DFT results

* Ta3Zr2Fe2 in C2/m, +2.4% biaxial strain in the (001) plane: r2SCAN+SOC mean density of states in a window of roughly ±0.2 eV centred on EF 0.939 states/eV per atom
* Hf2Re3Fe in R-3m, on the lattice of Hf2Mn3Fe: optPBE-vdW mean density of states in a window of roughly ±0.2 eV centred on EF 1.038 states/eV per atom, electron spin polarization in an energy window around EF -5.36 %, maximum site-projected spin moment 1.258 μ_B
* Sc₂GeO₅ (110) in C2/c, outermost layer O, subsurface 2 O, from the bulk band edges: r2SCAN conduction band minimum below the vacuum level 2.31 eV
* NaCu₂PSe₄ in I-42m: r2SCAN shifted to the HSE06 gap n(0) 2.71, ε_inf 7.36, refractive index at 589 nm 3.17, birefringence Δn at long wavelengths 0.018, birefringence Δn at 589 nm 0.071, absorption threshold for vertical transitions at α = 1 μm⁻¹ 2.22 eV